Computed values

Q: What does r2SCAN+rVV10 with HSE06 band edges give for an InGaAs2(100) (P-4m2) [zincblende (110)]/BaSnF6(01-12) (R-3) heterostructure?
A: The valence offset (film less substrate) is 6.17 eV and the conduction offset (film less substrate) is -1.02 eV.

Task: estimate the r2SCAN+rVV10 with HSE06 band edges result for a SrZn2P2(0001) (P-3m1)/TiS2(0001) (P-3m1) heterostructure.
Answer: valence offset (film less substrate) 0.04 eV and conduction offset (film less substrate) 0.87 eV

Q: What does r2SCAN+rVV10 with HSE06 band edges give for a PbCl2(100) (Pnma)/Ba2SnO4(001) (I4/mmm) heterostructure?
A: The valence offset (film less substrate) is -0.50 eV.

Task: estimate the r2SCAN+rVV10 with HSE06 band edges result for a BaO(100) (Fm-3m)/Si3N4(10-10) (P31c) heterostructure.
Answer: valence offset (film less substrate) 1.46 eV and conduction offset (film less substrate) -1.45 eV

Task: estimate the r2SCAN+rVV10 result for a ZnSnP2(100) (I-42d)/GaAs(100) (F-43m) heterostructure, lattice match 2 (remark: not checked against measurements).
Answer: valence offset (film less substrate) -0.23 eV and conduction offset (film less substrate) 0.13 eV
As measured, the interface of GaAs with ZnSnP2 has a valence band offset of 0.13 eV (GaAs's edge is the higher, staggered gaps) and a conduction band offset of 0.03 eV (GaAs's edge is the higher, staggered gaps).

Q: What does r2SCAN+rVV10 with HSE06 band edges give for a MoO3(100) (Pnma)/ZnS(110) (F-43m) heterostructure?
A: The valence offset (film less substrate) is -2.38 eV and the conduction offset (film less substrate) is -2.58 eV.

Q: What does r2SCAN+rVV10 with HSE06 band edges give for an YOF(0001) (R-3m)/SrGeTeO6(0001) (P312) heterostructure?
A: The valence offset (film less substrate) is -1.61 eV and the conduction offset (film less substrate) is -0.20 eV.

Q: What does r2SCAN+rVV10 with HSE06 band edges give for Pna21 ZnGeN2(100) on P63mc ZnO(10-10)?
A: The valence offset (film less substrate) is 0.825 eV and the conduction offset (film less substrate) is 1.57 eV.

Task: estimate the r2SCAN+rVV10 with HSE06 band edges result for I-4 Cu2ZnGeTe4(001) on Pm-3m BaSnO3(100).
Answer: valence offset (film less substrate) 2.31 eV and conduction offset (film less substrate) 0.118 eV

Task: estimate the r2SCAN+rVV10 with HSE06 band edges result for a Na3OCl(110) (Pm-3m)/ZrO2(100) (P4_2/nmc) heterostructure.
Answer: valence offset (film less substrate) -0.26 eV and conduction offset (film less substrate) -2.29 eV

Q: What does r2SCAN+rVV10 with HSE06 band edges give for F-43m HfPdSn(110) on F-43m CdTe(110)?
A: The valence offset (film less substrate) is 0.926 eV and the conduction offset (film less substrate) is 0.215 eV.

Q: What does r2SCAN+rVV10 with HSE06 band edges give for I4/mmm Ba2HfS4(110) on P63/mmc WS2(0001)?
A: The valence offset (film less substrate) is -0.91 eV and the conduction offset (film less substrate) is -0.79 eV.

Q: What does r2SCAN+rVV10 with HSE06 band edges give for a Xe(111) (Fm-3m)/Si3N4(0001) (P6_3/m) heterostructure, lattice match 2?
A: The valence offset (film less substrate) is -2.38 eV and the conduction offset (film less substrate) is -1.20 eV.

Task: estimate the r2SCAN+rVV10 with dielectric-dependent hybrid r2SCAN band edges result for a CdGeAs2(110) (I-42d)/CdSnP2(110) (I-42d) heterostructure (remark: not checked against measurements).
Answer: valence offset (film less substrate) 0.37 eV and conduction offset (film less substrate) -0.46 eV

Q: What does r2SCAN+rVV10 with HSE06 band edges give for an InGaN2(100) (Pmc2_1) [wurtzite (11-20)]/CuAlS2(101) (I-42d) heterostructure?
A: The valence offset (film less substrate) is 0.206 eV and the conduction offset (film less substrate) is -1.33 eV.

Task: estimate the r2SCAN+rVV10 with HSE06 band edges result for a RuTe2(100) (Pa-3)/BeO(11-20) (P6_3mc) heterostructure.
Answer: valence offset (film less substrate) 2.86 eV and conduction offset (film less substrate) -6.03 eV

Q: What does r2SCAN+rVV10 with HSE06 band edges give for a Sc2O3(100) (Ia-3)/BaSiF6(10-10) (R-3m) heterostructure?
A: The valence offset (film less substrate) is 3.60 eV and the conduction offset (film less substrate) is -1.03 eV.

Task: estimate the r2SCAN+rVV10 with HSE06 band edges result for a Cu2MgSiSe4(010) (Pmn2_1)/CdF2(111) (Fm-3m) heterostructure.
Answer: valence offset (film less substrate) 4.08 eV and conduction offset (film less substrate) 0.976 eV

Q: What does r2SCAN+rVV10 with HSE06 band edges give for a Ba2OTe(001) (P4/nmm)/GeAsSe(001) (Pnna) heterostructure?
A: The valence offset (film less substrate) is 1.09 eV and the conduction offset (film less substrate) is 1.23 eV.

Task: estimate the r2SCAN+rVV10 with HSE06 band edges result for a Rb2S5(001) (P2_12_12_1)/La2O3(0001) (P-3m1) heterostructure.
Answer: valence offset (film less substrate) 0.63 eV and conduction offset (film less substrate) -1.88 eV

Task: estimate the r2SCAN+rVV10 result for a ZnSe(100) (F-43m)/ZnGeAs2(100) (I-42d) heterostructure, lattice match 2 (remark: not checked against measurements).
Answer: valence offset (film less substrate) -0.53 eV and conduction offset (film less substrate) 0.65 eV

Task: estimate the r2SCAN+rVV10 with HSE06 band edges result for an Ag2GeS3(100) (Cmc2_1)/BaB2Se6(001) (Cmce) heterostructure.
Answer: valence offset (film less substrate) 0.122 eV and conduction offset (film less substrate) -0.848 eV

Q: What does r2SCAN+rVV10 with HSE06 band edges give for a ZnSiN2(010) (Pna2_1)/BN(110) (F-43m) heterostructure, lattice match 2?
A: The valence offset (film less substrate) is 0.397 eV and the conduction offset (film less substrate) is -0.515 eV.

Q: What does r2SCAN+rVV10 with HSE06 band edges give for a Cu2ZnSiTe4(001) (I-42m)/InAs(100) (F-43m) heterostructure?
A: The valence offset (film less substrate) is -0.468 eV and the conduction offset (film less substrate) is 0.119 eV.